DFT results

rhombohedral Sc₂PO (#166) was studied in MACE-MPA-0 (machine-learned potential), where its cell volume V (hexagonal axes, 12 atoms) equals 178.2 Å³.